- NiTi2O5 (Cmcm), (001) surface, 4.9 Å film: DFT-HSE06 surface energy 1.37 J/m2
- cubic Al1 Os2 Ta1(211) surface (Fm-3m, #225): DFT-r2SCAN surface energy 3.53 J/m2
- cubic K1 Nd1 O6 Ti2(110) surface (Fm-3m, #225): r²SCAN+rVV10 surface energy 1.22 J/m2
- orthorhombic Ca2 In1 Ir2(101) surface (Immm, #71), top layer half a plane of In, then Ca: DFT-r2SCAN surface energy 1.19 J/m2
- orthorhombic zirconium diantimonide(210) surface (Pnma, #62): DFT-r2SCAN surface energy 0.75 J/m2
- orthorhombic Hf2 O6 Ti1(120) surface (Pbca, #61): DFT-r2SCAN surface energy 1.58 J/m2
- rhombohedral Ga3 Mg1 Pt3(0001) surface (R-3, #148), 11.5 Å film: DFT-PBEsol surface energy 1.18 J/m2
- Ag4SiO4 (P42/n), (001) surface, 7.0 Å film: DFT-PBEsol surface energy 0.64 J/m2
- Rb2Cu2ThS4 (C2/m), (001) surface: DFT-r2SCAN surface energy 0.29 J/m2
- Pt4Pd4Zn (I4/mmm), (110) surface, 11.6 Å film: PET-OMAD-S (machine-learned potential) surface energy 1.82 J/m2
- Nb6Mo5Ru (Immm), (001) surface, 20.3 Å film: DFT-r2SCAN surface energy 2.86 J/m2
- rhombohedral ytterbium borate(10-14) surface (R-3c, #167): DFT-r2SCAN surface energy 0.90 J/m2
- hexagonal Ca3 Si4(10-13) surface (P6_3/m, #176): DFT-r2SCAN (remark: may be polar) surface energy 1.00 J/m2
- A15 Mo3Os(210) surface: DFT-r2SCAN surface energy 3.14 J/m2
- B-phase vanadium dioxide(60-1) surface: DFT-r2SCAN surface energy 0.89 J/m2
- L10 CuAu(101) surface (P4/mmm, #123): DFT-r2SCAN surface energy 1.12 J/m2